Simulation summary

Formula & Space group & Functional & Result \\
\hline
Al$_{7}$CuCa$_{2}$ & P-4m2, No. 115 & r2SCAN meta-GGA & conventional cell volume (10 atoms) 200.5 Å³; volume per atom 20.05 Å³ \\
CdInTlGeSe$_{4}$ & I222, No. 23 & r2SCAN meta-GGA & conventional cell volume 441.2 Å³; number of formula units Z 2 \\
post-perovskite IrNaO$_{3}$ & - & r2SCAN meta-GGA & conventional cell volume (Z = 4) 223.0 Å³ \\
CaC$_{2}$N$_{2}$Se$_{2}$ & C2/c, No. 15 & HSE06 hybrid DFT & conventional cell volume (28 atoms) 542.6 Å³; volume per atom 19.38 Å³ \\
WCoMgCl$_{7}$ & C2/m, No. 12 & r²SCAN+U+rVV10 & conventional cell volume (40 atoms) 908.0 Å³ \\
TaVC & P2$_{1}$/m, No. 11 & r²SCAN+SOC & conventional cell volume (Z = 2) 74.51 Å³ \\
Zr2ZnIn & P4/mmm & PET-MAD-S 1.6 (machine-learned potential) & conventional cell volume 80.44 Å³; number of atoms in the cell 4 \\
magnesium hexafluorosilicate & R-3, No. 148 & HSE06 hybrid DFT & conventional cell volume (hexagonal axes) 283.9 Å³; number of atoms in the cell 24 \\